{"formula": "CuMg2", "sg": "I4/mcm, No. 140", "xc": "r2SCAN", "density of states at the Fermi level [per eV per atom]": 0.33}
{"formula": "SnAgSc", "sg": "F-43m, No. 216", "case": "spin-paired calculation", "xc": "r2SCAN", "computed energy gap [eV]": 0.0}
{"formula": "LuAg3Sb2S6", "sg": "R-3", "xc": "r2SCAN+rVV10", "total magnetic moment per atom [μB per atom]": 0.0}
{"formula": "amorphous ZnO-In2O3-WO3 (18.2 mol% WO3 and 13.6 mol% In2O3, balance ZnO)", "xc": "r2SCAN+rVV10", "remark": "a learned potential made the glass; this method failed its lab check; its conductivities tend to be low", "kAF (T = 300 K) [W/(m·K)]": 0.706, "thermal diffusivity coefficient at 300 K [mm²/s]": 0.276}
{"formula": "ZrS2(001)", "sg": "Fd-3m, No. 227", "case": "12.9 Å thin film", "xc": "LDA", "computed energy gap [eV]": 0.4, "measured": "bulk ZrS2 (C6, P-3m1): band gap 1.68 eV (indirect)"}
{"formula": "Hf2UBa3O9", "sg": "P-3m1, No. 164", "xc": "HSE06", "max abs(m) in U atomic spheres [Bohr magnetons]": 1.64}
{"formula": "NdN", "sg": "R3m, No. 160", "xc": "Meep, on r2SCAN with the gap of HSE06", "wire-grid PER at 193 nm [dB]": 37.7, "optical transmission through the wire-grid polarizer (WGP) at 193 nm [%]": 21}
{"formula": "AlCu3Sr2Ge4", "sg": "P-4m2, No. 115", "xc": "r2SCAN", "shear modulus [GPa]": 43.2, "E-modulus [GPa]": 109, "Poisson's coefficient ν": 0.27, "mass per unit volume [g/cc]": 6.02, "bulk modulus B [GPa]": 77.9, "universal elastic anisotropy (AU)": 0.28}